r2SCAN+U gives Tl3FeF6 [P2_1/c] a calculated energy gap of 3.1 eV.
r2SCAN+rVV10 shifted to the HSE06 gap gives InSiS3 [P-31m] a long-wavelength refractive index of 2.54, an optical dielectric constant of 6.46, a real part of the complex refractive index at 589 nm of 2.72, an optical birefringence (λ → ∞) of 0.193, an optical birefringence at 589 nm of 0.245 and a threshold energy for direct absorption of 1 per micrometer of 2.93 eV.
r2SCAN+rVV10 gives substitutional Zn on the Ga site (Zn_Ga) in Ag2GaAlO4 [I-4] (1 out of 4) a total spin moment ms of the cell of 1 μB and a maximum spin magnetic moment on a single atom of 0.095 μB.
r2SCAN+U gives Fe4O3F5 [Cmcm] (600 K) a lattice thermal conductivity (kL) of 3.6 W/m-K, a κL (isotopically pure) of 3.6 W/m-K, a lattice thermal conductivity κL for 100 nm grains of 3.3 W/m-K, a thermal diffusivity due to phonons of 1.0 mm²/s, a constant-volume heat capacity of 3.48 MJ/(m³ K) and a specific-heat-weighted anharmonic phonon linewidth in percent of frequency of 5.5.
r2SCAN+U+rVV10 gives InTi2Cl8 [C2/m] a cell volume per atom of 30 Å^3/atom.
r²SCAN predicts that substitutional As on the Si site at the type-B CoSi2/Si(111) interface (0.65×10¹⁴ atoms/cm²) (remark: an idealized interface; this method failed its lab check) has an n-type SBH modulation by the interfacial dopant, relative to the undoped contact of -0.11 eV.
r²SCAN predicts that ScGe3 [Cmcm] has a ΔEf of -0.4 eV atom⁻¹.
OFR2 predicts that LaPd2SbAs [P4/nmm] has an average DOS within approximately ±0.4 eV of the Fermi level of 0.382 states/eV per atom.
r2SCAN+rVV10 with HSE06 band edges gives the Sr3SiO5(101)/cubic HfO2(111) heterojunction a hole barrier from Sr3SiO5 into HfO2 of 0.47 eV and an electron barrier from HfO2 into Sr3SiO5 of 0.65 eV.
HSE gives Ti2PtAl5 [Cmmm] an average DOS within approximately ±0.2 eV of the Fermi level of 0.305 states/eV per atom.
r2SCAN+rVV10 gives Sr2Pt4InBi3 [P-4m2] a shortest Pt–Bi bond length of 2.70 Å, a shortest Pt–In bond length of 2.74 Å and a shortest Sr–Pt bond length of 3.52 Å.
r²SCAN gives Cs3KZn2Sn2 [Pm] a stiffness coefficient c11 of 21.1 GPa, a stiffness coefficient c12 of 6.6 GPa, a stiffness coefficient c13 of 11.6 GPa, a stiffness coefficient c22 of 19.3 GPa, a stiffness coefficient c23 of 12.4 GPa and a stiffness coefficient c33 of 18.1 GPa.
r²SCAN predicts that the (01-12) surface of CaGa2As2 [R-3m] (ending in half a plane of Ca over Ga) has a surface energy of 0.9 J m-2.
HSE predicts that Rb4Ru2OCl10 [I4/mmm] has a calculated energy gap of 1.6 eV.
r²SCAN predicts that Mg4Pd3Ga [P4/mmm] has a CIELAB lightness L* of 89, a CIE a* of -3, a colour coordinate b* of 9 and a C* of 9.
r2SCAN+rVV10 predicts that KScGeCl6 [P-31c] has an EFG Vzz (Cl) of -6.26 ×10²¹ V/m², a quadrupole asymmetry parameter for chlorine of 0.53, a magnitude of the Cl quadrupole coupling constant of 12.4 MHz and a highest ν_NQR(Cl) of 6.47 MHz.
r²SCAN gives Ca4Ga3Si [Pmm2] an average imaginary part of the interband relative permittivity (800–2500 nm) of 14.
PET-OMat-S (machine-learned potential) predicts that Fe7Ir [P4/mmm] has a compression modulus of 147 GPa.
r²SCAN predicts that Y5Ni2Bi [I4/mcm] has a total DOS at the Fermi energy calculated with SOC of 0.85 per eV per atom.
r2SCAN+U predicts that chromium vanadate [C2/m] has a width of the fully spin-polarized energy window below the VBM of 1.51 eV and a width of the fully spin-polarized energy window above the CBM of 0.16 eV.
r²SCAN gives La2PtCu [Pmc2_1] a stiffness coefficient c11 of 95.5 GPa, a stiffness coefficient c12 of 64.6 GPa, a stiffness coefficient c13 of 55.3 GPa, a stiffness coefficient c22 of 86.5 GPa, a stiffness coefficient c23 of 58.1 GPa and a stiffness coefficient c33 of 95.6 GPa.
HSE predicts that KFeGaF6 [C2/c] has a max abs(m) in Fe atomic spheres of 3.51 μB.
PET-MAD-S 1.6+D3(BJ) (machine-learned potential) gives C12H4I4O2S4 [P-1] (at 1.5 GPa) a lowest optical-branch frequency at the BZ center (negative for an imaginary mode) of 44.56 cm^-1.
r2SCAN+rVV10 predicts that (H3O)UVO6 [P2_1/c] has a compression modulus of 46 GPa.
r2SCAN+rVV10 with HSE06 band edges gives the RuP2(101)/Ge(110) heterojunction, lattice match 2 a hole barrier from RuP2 into Ge of -0.440 eV and an electron barrier from Ge into RuP2 of -0.0646 eV.
WC predicts that TiSi3O8 [P3] has a calculated widest band gap in the vicinity of the Fermi level of 4.232 eV and a calculated gap between the highest occupied and lowest unoccupied levels of 4.232 eV.
r²SCAN gives Mg5In8Sn [I-4] an interband ε2 at 3 eV of 9.0 and an interband ε2 at 5 eV of 1.6.
r2SCAN+rVV10 shifted to the HSE06 gap predicts that lithium tetrachlorogallate [I-4] has a long-wavelength refractive index of 1.67, an optical dielectric constant of 2.80, a real part of the complex refractive index at 589 nm of 1.69, an optical birefringence (λ → ∞) of 0.002, an optical birefringence at 589 nm of 0.002 and an Abbe coefficient of 45.
HSE predicts that scandium aluminate perovskite has an optical dielectric constant of 3.88, an optical refractive index of 1.97, a n_max − n_min of 0.046, a below-bandgap Fresnel reflectance of 0.106 and an electronic polarizability αe of 5.42 Å³ per formula unit.
r²SCAN predicts that CaFeB4 [Cmmm] has a highest spin moment in any atom-centred sphere of 1.27 μB.
r²SCAN predicts that Ni2SnSe3 [P-3m1] has a calculated band-gap energy (incl. SOC) of 0.00 eV.
r2SCAN+rVV10 gives Hf3Si2(110) on PbO(100) a shortest interatomic distance across the interface of 1.91 Å and an interfacial dipole energy of 0.75 eV.